DFT results

Within r2SCAN, Gd2O6W [P2/c, #13] (at 600 kelvin) is found to have a size of cubic forces relative to harmonic forces in per cent for classical thermal motion of 19, a percentage contribution of four-phonon processes to the scattering of heat-carrying phonons of 8 and a percent of lattice heat conduction due to interband phonon tunneling of 28.
stannite-type CoCu2S4Sn (at 600 kelvin) was studied in r2SCAN, where its size of cubic forces relative to harmonic forces in per cent for classical thermal motion equals 30, its percentage contribution of four-phonon processes to the scattering of heat-carrying phonons equals 26 and its percent of lattice heat conduction due to interband phonon tunneling equals 4.